Computed values

With GLLB-SC, we obtain for chalcopyrite copper aluminum diselenide (space group No. 122) ((100) in-plane biaxial strain of +1.5%) a CBM effective mass of 0.15 m0.
Calculations on orthorhombic Ba4Lu6O13 (space group No. 45) with DFT (r2SCAN) yield a CBM effective mass of 0.52 m0.